NaCeP2Se6 (P2_1/c) by DFT (PBEsol) => local spin moment on Ce 0.96 Bohr magnetons